Calculated properties

r²SCAN predicts that intermetallic LaCo4Al (Cmmm, no. 65) has an electrons per atom (filled shells, La 5d) of 2.6, a band centre from the Fermi level (filled shells, La 5d) of -2.62 eV, an electrons per atom (filled shells, La 4f) of 0.2, a band centre from the Fermi level (filled shells, La 4f) of -1.85 eV, an electrons per atom (filled shells, Co 3d) of 7.7 and a band centre from the Fermi level (filled shells, Co 3d) of -2.66 eV.